Computed values

Cd6S2Se3Te [P3m1, trigonal] was studied in DFT-r2SCAN, where its unit-cell volume equals 343.9 Å³, its number of formula units Z equals 1 and its volume per atom equals 28.66 Å³.
YScAlN3 [C2/m] was studied in MACE-MPA-0 (machine-learned potential), where its unit-cell volume (24 atoms) equals 279.1 Å³.
the Rh-Al compound Rh2Al3 [P-3m1, trigonal] was studied in DFT-PBEsol, where its unit-cell volume (Z = 1) equals 75.92 Å³.
SrZnO (strontium zinc oxide) [Cmcm, orthorhombic] was studied in DFT-r2SCAN, where its unit-cell volume (156 atoms) equals 2554 Å³.
Within DFT-PBEsol, ZrHfCN [P3m1, trigonal] is found to have a unit-cell volume (Z = 1) of 48.29 Å³ and a volume per atom of 12.07 Å³.
Within optB88-vdW, hcp technetium [P63/mmc, hexagonal] is found to have a unit-cell volume of 28.94 Å³, a number of atoms in the cell of 2 and a volume per atom of 14.47 Å³.
ZB indium(III) phosphide was studied in DFT-r2SCAN, where its unit-cell volume equals 205.9 Å³ and its number of formula units Z equals 4.
Within r²SCAN+U, LaCeBr5 (lanthanum cerium bromide) [P21/m, monoclinic] is found to have a unit-cell volume (14 atoms) of 458.9 Å³ and a volume per atom of 32.78 Å³.